chromium thiobromide [Pmmn, #59]; vdW-DF-C09; net magnetic moment 3.0 μB/formula unit
Mg6SiN2Se [P4/mmm, #123]; HSE; magnetic moment per formula unit 0.00 μB
MgCdPtO4 [Imma]; r²SCAN; total spin moment per formula unit 0.00 μB
Sr4Fe2O7 [C2/m, #12]; r2SCAN+U; total spin moment 0.00 μB per formula unit
BaSrWO5 [Pnma, #62]; r²SCAN; net magnetic moment 0.00 μB per formula unit
Li2FeF6 [P42/mnm, #136]; r2SCAN+U; total magnetic moment 0.00 μB/formula unit
BaAl2O(BO3)2 [R32, #155]; HSE; magnetic moment per formula unit 0.00 μB
Co7Si4 [P-6m2, #187]; rSCAN (remark: another spin order may be lower); magnetic moment 5.86 μB/formula unit
Ti2TaCrN3 [C2/m, #12]; r²SCAN (remark: another spin order may be lower); magnetic moment per formula unit 1.06 μB
Tl3GaCl5 [P321]; GGA-PBE; total magnetic moment 0.00 μB/formula unit
Tl2HgSnSe4 [I-42m, #121]; HSE06+D3; magnetic moment 0.00 μB/formula unit
KOsO2F2 [C2221]; r2SCAN+rVV10; total spin moment 0.00 μB per formula unit
Cu24Al7Pb [Imm2]; r²SCAN; magnetic moment 0.00 μB/formula unit
K2NiF4-type SRO214; revPBE (remark: other calculations of this phase find no net moment); total magnetic moment per formula unit 1.23 μB
Mo9Se11 [P63/m, #176]; r²SCAN; total magnetic moment 0.00 μB/formula unit
Pb2TiReO6 [I4/m]; r²SCAN; magnetic moment per formula unit 0.00 μB
BaLu2SnO6 [R3, #146]; HSE; total spin moment per formula unit 0.00 μB
BaSi2O5 [P21/c]; r²SCAN; net magnetic moment 0.00 μB/formula unit
KNa2CrO4 [I-42m, #121]; GGA-PBEsol (remark: other calculations of this phase find no net moment); magnetic moment 1.00 μB/formula unit
Nb4Mn4Ni4Tl3Ga [P-43m, #215]; r²SCAN (remark: not the ground state); total spin moment 11.28 μB per formula unit
Zr5Ge3 [P63/mcm, #193]; PBE+D3; net moment per formula unit 0.00 μB
NaAlVO4 [I-4, #82]; GGA-PBEsol (remark: another spin order may be lower); total spin moment per formula unit 1.00 μB
La3Co4Si4I [I-4m2]; r²SCAN; total spin moment per formula unit 0.00 μB
MnCo2B4 [Immm]; HSE (remark: other calculations of this phase find no net moment); net magnetic moment 3.50 μB/formula unit
Mg2Cd3S5 [R3m]; r²SCAN; net moment 0.00 μB/formula unit
LiSrCa2 [P4mm, #99]; r²SCAN; magnetic moment 0.00 μB per formula unit
MnCo2Al4 [R-3m, #166]; r²SCAN (remark: not the ground state); magnetic moment 3.42 μB/formula unit
K2I3Cl [R-3m, #166]; r²SCAN; net moment 0.00 μB/formula unit
Co3NiIn2 [Amm2, #38]; GGA-PBEsol (remark: another spin order may be lower); magnetic moment 3.9 μB per formula unit
NaCa2Ga2N2H [I4/mmm]; r²SCAN; magnetic moment per formula unit 0.00 μB
AgHgSI [P212121, #19]; r2SCAN+rVV10; magnetic moment 0.00 μB per formula unit
NiAuSn2 [P-3m1, #164]; r²SCAN; net magnetisation 0.00 μB per formula unit